DFT results

formula, symmetry, theory, result
VHfZrNbO8, #82, MACE-MPA-0 (machine-learned potential), unit cell volume 268.7 Å³; number of atoms in the cell 24
B20 NiSi, #198, PET-MAD-S 1.6 (machine-learned potential), unit cell volume (8 atoms) 89.34 Å³
BiSb3Te6, #8, PBE+D3, unit cell volume (20 atoms) 668.2 Å³
Y3In2N5, #166, DFT (r2SCAN), unit cell volume (hexagonal axes) 413.8 Å³; number of atoms in the cell 30
C11H9AuCl3N, #2, r²SCAN+rVV10, unit cell volume (Z = 2) 611.0 Å³
CsAu3S2, P-3m1, DFT-PBEsol, unit cell volume 170.8 Å³; number of atoms in the cell 6
Sr3CdIrO6, #167, DFT (r2SCAN), unit cell volume (hexagonal axes) 938.5 Å³; number of atoms in the cell 66
Ta4WCr, #123, SevenNet-l3i5 (machine-learned potential), unit cell volume 100.4 Å³; number of atoms in the cell 6
SmNiPdP2, #119, DFT (r2SCAN), unit cell volume 156.4 Å³; number of formula units Z 2; volume per atom 15.64 Å³
RbK5P2, P3m1, DFT (r2SCAN), unit cell volume 287.0 Å³; number of atoms in the cell 8
TaRuFeAl, F-43m, DFT (r2SCAN), unit cell volume (Z = 4) 218.5 Å³
Ce4C3N, #221, DFT (r2SCAN), unit cell volume 137.4 Å³; number of atoms in the cell 8